DFT results

CdCu₂Sr₂O₂Se₂ (space group I4/mmm), on the lattice of Sr2Cu2ZnO2Se2 / MACE-MPA-0 (machine-learned potential) (remark: without LO-TO splitting) / maximum zone-center phonon frequency (no LO-TO splitting): 750 cm⁻¹
bixbyite In₂O₃, Hf–vacancy pair moving on the In sublattice, q = -2 / hybrid DFT (HSE06) / E_m (3D): 3.07 eV / highest transition state energy for dopant hopping: 3.07 eV
C₁₄H₁₈N₂O (space group P1̄) / r²SCAN+rVV10 shifted to the HSE06 gap / direct-transition absorption onset at α = 1 × 10⁴ cm⁻¹: 3.72 eV / calculated excess of the optical onset over the energy gap: 0.02 eV / direct-transition absorption onset at α = 10 × 10⁴ cm⁻¹: 3.72 eV / α_direct at λ = 589 nm: 0.00 per μm / ideal solar cell efficiency for a 0.5 μm thick absorber with direct absorption only: 0.5 %
Al₂Ti₆C (space group P3̄m1) / DFT (r2SCAN) / density: 4.23 g/cm³ / energy above the convex hull of competing phases: 26 meV per atom / crystal binding energy relative to isolated atoms: 5.23 eV atom⁻¹ / density of states at the Fermi level: 0.76 per eV per atom
ordered Sn₀.₅Ge₀.₅O₂, two-dimensional (2D) nanosheet / DFT (r2SCAN) / ionization potential (IP): 8.77 eV
Al₂Ga₃In₂As₇ (space group R3m) / DFT (r2SCAN) (remark: without LO-TO splitting) / maximum zone-center phonon frequency (no LO-TO splitting): 376 cm⁻¹
AuGeP (space group C2) / DFT (r2SCAN) / largest linear electro-optic coefficient: 2.82 pm/V / maximum n³r: 254 pm/V / largest electro-optic n³r normalised to the permittivity along the field: 12.9 pm/V
MgCu₂O₄ (space group Cmcm) / r²SCAN shifted to the HSE06 gap / static refractive index n(0): 3.36 / high-frequency relative permittivity: 11.3 / 589 nm refractive index: 5.54 / Δn(λ → ∞): 0.322 / birefringence at 589 nm: 1.813 / direct-transition absorption onset at α = 1 × 10⁴ cm⁻¹: 1.96 eV
C13H10ClI2N (space group C2/c) / r²SCAN+rVV10 / energy above the convex hull: 158 meV per atom / crystal binding energy relative to isolated atoms: 4.98 eV atom⁻¹ / density: 2.31 g/cm³ / E_form (SOC): -0.070 eV atom⁻¹
C₁₅H₁₅NO₅ (space group P1̄) / hybrid DFT (HSE06) / calculated bandgap: 3.42 eV
PdRhBaSb₂ (space group P4/nmm) / DFT (r2SCAN) / reflectivity (450 nm): 27 % / reflectivity (550 nm): 41 % / reflectivity (633 nm): 50 % / reflectivity (650 nm): 55 %
GaMnSm₃S₇ (space group P6₃) / DFT (r2SCAN) / main component V_zz of the EFG tensor at Mn: -0.27 ×10²¹ V/m² / quadrupole asymmetry parameter for manganese: 0.00 / absolute value of eQV_zz/h at the manganese nucleus: 2.17 MHz / highest-frequency Mn NQR line: 0.651 MHz / main component V_zz of the EFG tensor at Ga: -0.54 ×10²¹ V/m² / quadrupole asymmetry parameter for gallium: 0.00
La2Fe2Ge2N (space group C2/m) / DFT (r2SCAN) / plasma energy: 1.73 eV / Fermi velocity v_F (rms): 2.43 ×10⁵ m/s / figure of merit ρ_0λ: 43.3 ×10⁻¹⁶ Ω m² / ω_p,min: 1.46 eV / largest principal plasma frequency: 1.87 eV / ρλ along the most favorable axis: 38.3 ×10⁻¹⁶ Ω m²
coesite (SiO2) (space group C2/c), S on O's site, site 8f at 0.21 0.46 0.98, in the growth that favours it most / r²SCAN with HSE06 band edges (remark: further charges may be stable) / E_form (E_F at midgap): 1.22 eV
half-Heusler BiPdY (space group F4̄3m), at 300 K / DFT (r2SCAN) / κ_ph: 6.1 W m⁻¹ K⁻¹ / isotopically pure lattice thermal conductivity: 6.1 W m⁻¹ K⁻¹ / lattice contribution to the thermal conductivity with 100 nm grains: 3.7 W m⁻¹ K⁻¹ / phonon thermal diffusivity: 3.7 mm²/s / C_V/V: 1.62 MJ/(m³ K) / specific-heat-weighted anharmonic phonon linewidth in percent of frequency: 0.80
Nd3AcCu4O12 (space group Im-3) / DFT (r2SCAN) (remark: 4f moments left out) / net magnetic moment μ: 0.00 μB per atom
Zn₃Au₄Ag (space group I4/mmm) / DFT (r2SCAN) / interband imaginary permittivity ε″ at 3 eV: 6.6 / interband imaginary permittivity ε″ at 5 eV: 4.0
α-Al₂O₃ (space group R3̄c), complex formed by an O self-interstitial and a F substitutional on O / DFT (r2SCAN) (remark: the host may rearrange around F_O–O_i(+2)) / E_b (positive = bound) for F_O⁺ + Oᵢ⁺ ⇌ (F_O–Oᵢ)²⁺: 0.07 eV
RaSr2OsO6(O2) (space group P2/m) / DFT (r2SCAN) / energy above the convex hull: 3 meV per atom / crystal binding energy relative to isolated atoms: 5.06 eV atom⁻¹ / density: 7.04 g/cm³ / E_form (SOC): -2.072 eV atom⁻¹
ZnSr₂As₂ (space group Cmc2₁), conduction-band electrons / r²SCAN with spin–orbit coupling (remark: The undoped crystal's own electrons and holes change the coefficient by 10 μV/K or more up to 10¹⁸ per cm³ at 900 K, and the second set's often at heavier doping and lower temperature too. Those values hang on the gap, and on giving electrons and holes the same relaxation time. r2SCAN usually makes a gap too narrow. HSE06 gives these bands a gap of 1.12 eV) / Seebeck coefficient α for a doping density of 1e+18/cm³ at 300 K: -259 μV K⁻¹ / Seebeck coefficient α for a doping density of 1e+19/cm³ at 300 K: -102 μV K⁻¹ / Seebeck coefficient α for a doping density of 1e+20/cm³ at 300 K: -63 μV K⁻¹
ordered Hf₀.₅Zr₀.₅O₂ (space group Pc), complex formed by a Ga substitutional on Hf and a Ga substitutional on Hf, an ordered alloy / DFT (r2SCAN) (remark: the host may rearrange around Ga_Hf–Ga_Hf(0)) / E_b (positive = bound) for Ga_Hf⁰ + Ga_Hf⁰ ⇌ (Ga_Hf–Ga_Hf)⁰: 1.19 eV
Sc3Te4 (space group R3m) / r²SCAN+rVV10 / net magnetic moment μ: 0.00 μB per atom
Na8LiSr(CN2)5(N3) (space group P4/mmm) / DFT (r2SCAN) / net magnetic moment μ: 0.00 μB per atom
Al₃Pd₂Ac (space group P6/mmm) / DFT (r2SCAN) / spectral width of the indefinite-permittivity range: 0.00 eV / average interband dielectric loss factor ε″ over the 800–2500 nm band: 18
Hf₆N₂O (space group P3̄1m) / hybrid DFT (HSE06) / DOS within ~0.2 eV of E_F: 0.368 states/eV per atom
Al₆PdY₂ (space group P3̄m1) / DFT (PBEsol) / elastic stiffness constant C33: 126.3 GPa / elastic stiffness constant C44: 38.66 GPa / Poisson's ratio (Voigt–Reuss–Hill average): 0.292 / polycrystalline P-wave velocity: 5.824 km s⁻¹ / speed of sound (shear waves, polycrystal): 3.154 km s⁻¹ / Debye temperature derived from elastic moduli: 394.9 K
K2PdBr2Cl4 (space group I4/mmm) / r²SCAN+rVV10 / energy above the convex hull: 6 meV per atom / crystal binding energy relative to isolated atoms: 2.95 eV atom⁻¹ / density: 3.40 g/cm³
SnCa₂Se₃ (space group C2/m) / DFT (r2SCAN) / net magnetic moment μ: 0.00 μB per atom
ordered NbAs₀.₅P₀.₅ (space group Imm2) / DFT (r2SCAN) / main component V_zz of the EFG tensor at As: 3.56 ×10²¹ V/m² / quadrupole asymmetry parameter for arsenic: 0.25 / absolute value of eQV_zz/h at the arsenic nucleus: 26.8 MHz / highest-frequency As NQR line: 13.5 MHz / main component V_zz of the EFG tensor at P: 0.75 ×10²¹ V/m² / quadrupole asymmetry parameter for phosphorus: 0.58
CuRhMo (space group Imm2) / hybrid DFT (HSE06) / speed of sound (shear waves, polycrystal): 3.159 km s⁻¹ / Debye temperature derived from elastic moduli: 442.3 K
GaIn₃Sc₄Sr₄ (space group I4mm) / PET-OMat-S (machine-learned potential) / cell volume per atom: 31.7 Å3/atom
Pt₃Sr₂Ge₅ (space group Ibam) / DFT (r2SCAN) / avg. Bader charge (Sr): 1.40 e / avg. Bader charge (Pt): -1.09 e / avg. Bader charge (Ge): 0.09 e